crystal & space group & method & remark & result \\
\hline
Cd4STe3 & Pmn21 & vdW-DF-C09 & - & cell volume 510.9 Å³; number of atoms in the cell 16 \\
FePS3 & C2/m & rev-vdW-DF2 & - & cell volume 371.6 Å³; number of formula units Z 4 \\
V2Se3Te & P3m1, No. 156 & PBE+D3(BJ) & - & cell volume 120.3 Å³; number of formula units Z 1 \\
gold monochloride & Cmme, No. 67 & r2SCAN+rVV10 & - & cell volume (24 atoms) 583.2 Å³; volume per atom 24.30 Å³ \\
CaCoTc2O6 & Pc, No. 7 & r2SCAN+U & - & cell volume 220.2 Å³; number of formula units Z 2 \\
Ba2HgZnS4 & P21, No. 4 & r²SCAN & - & cell volume 422.1 Å³; number of formula units Z 2 \\
SnGeO4 & I-4, No. 82 & r²SCAN & - & cell volume 225.7 Å³; number of atoms in the cell 12 \\
Ag2ZnGa8 & C2/m, No. 12 & r²SCAN & - & cell volume (22 atoms) 412.7 Å³ \\
rhombohedral LaAlO3 & R-3c & r²SCAN & - & cell volume (hexagonal axes) 326.0 Å³; number of formula units Z 6 \\
CsZnInF6 & P312, No. 149 & SevenNet-l3i5 (machine-learned potential) & - & cell volume (Z = 1) 179.7 Å³ \\
ZrAl4C4 & P-3m1, No. 164 & r²SCAN & - & cell volume 212.6 Å³; number of formula units Z 2 \\
Y2ScInN4 & C2/m & LDA & - & cell volume 204.2 Å³; number of formula units Z 2 \\
uranyl molybdate & P21/c, No. 14 & r²SCAN & - & cell volume 532.2 Å³; number of formula units Z 4 \\
H3OI & R3m & LDA & doubtful: it relaxed to a cell whose proportions differ from the given one's by over 8% & cell volume (hexagonal axes, Z = 3) 220.1 Å³ \\
zinc-blende ZnSe & F-43m & Stillinger-Weber (force field) & - & cell volume (8 atoms) 182.2 Å³ \\
HfSSe & P3m1, No. 156 & rev-vdW-DF2 & - & cell volume 70.14 Å³; number of atoms in the cell 3 \\
Hg2CdSe2S & Cmc21, No. 36 & r2SCAN+rVV10 & - & cell volume 663.1 Å³; number of formula units Z 4 \\
SrCl2 & P42/mnm & PBEsol & - & cell volume (Z = 2) 196.1 Å³ \\
BaSr3Ca2S6 & Cm, No. 8 & PBEsol & - & cell volume 623.1 Å³; number of formula units Z 2 \\
ReFe4Co4Ni & P4mm, No. 99 & PBEsol & - & cell volume (Z = 1) 112.0 Å³ \\
Co3N & P6322 & SevenNet-l3i5 (machine-learned potential) & - & cell volume (Z = 2) 79.08 Å³ \\
Ga2S2Se & I41md, No. 109 & PBEsol & - & cell volume (20 atoms) 488.5 Å³; volume per atom 24.43 Å³ \\
CdSnSb2 & I-42d, No. 122 & PET-MAD-S 1.6 (machine-learned potential) & - & cell volume 558.2 Å³; number of atoms in the cell 16 \\
WMoO6 & P21, No. 4 & PBEsol & - & cell volume 220.2 Å³; number of atoms in the cell 16 \\